compound, space group, case, theory, remark, result
RbSc(SO4)2, P-3c1, -, an optimally tuned hybrid with spin-orbit coupling, -, computed band gap 9.50 eV
titanium tantalum niobium carbide TiTaNbC3, I4mm, -, GGA-PBEsol, -, volume 10.7 Å³/atom
strontium calcium antimonide SrCa2Sb2, P-3m1, -, r2SCAN+rVV10, without LO-TO splitting, top optical phonon 196 cm-1
gadolinium palladium germanide GdPd2Ge2, I4/mmm, -, r2SCAN meta-GGA, -, energy given off on taking up N2 2.23 eV per molecule; mass that the first step takes up as N2 2.7 %
bismuth molybdenum nitride BiMoN3, -, two-dimensional structure, GGA-PBE, -, density of states within about 0.4 eV of the Fermi level 0.148 states/eV per atom
Hf2SiO6, C2/c, -, GGA-PBE, -, computed least direct gap 4.77 eV
Mn-Ni-In compound MnNi4In, F-43m, -, r2SCAN meta-GGA, -, density 8.80 g/cm³; cohesive energy 4.17 eV/atom; states at Fermi level 0.603 per eV per atom
Li3Si, Fm-3m, -, r2SCAN meta-GGA, -, density 1.39 g/cm³; energy above competing phases 57 meV/atom; cohesive energy 2.57 eV/atom; states at Fermi level 0.33 per eV per atom
Na2Mn(SO4)F2, C2/c, -, r2SCAN meta-GGA, -, density 3.17 g/cm³; energy above competing phases 23 meV/atom; cohesive energy 4.37 eV/atom
rubidium lithium chromium oxide RbLi2CrO3, Cmcm, -, PBE+U, -, volume 13.3 Å³/atom
cesium lithium sulfide CsLi5S3, P4/nmm, -, GGA-PBE, -, volume 19.8 Å³/atom
magnesium beryllium nitride MgBe2N2, P-3m1, uniaxial [0001] strain of +0.5%, DFT-LDA, -, computed smallest direct gap 4.980 eV
sodium iridium hydride Na2IrH7, Cmcm, -, r2SCAN meta-GGA, -, energy of formation -0.37 eV/atom
lead mercury oxide PbHgO2, Pnma, -, r2SCAN+rVV10, -, density 9.96 g/cm³; energy above competing phases 30 meV/atom; cohesive energy 3.22 eV/atom
TiAuGa, P63/mmc, -, r2SCAN+rVV10, -, field gradient Vzz at Ga 9.31 10²¹ V/m²; asymmetry η of the gradient at Ga 0.01; quadrupole resonance frequency of ⁶⁹Ga 19.24 MHz; quadrupole coupling of ⁶⁹Ga 38.48 MHz
calcium chromium oxide Ca2Cr5O10, P-1, -, r2SCAN+U, -, lead of parallel spins over the best other order -7 meV per magnetic atom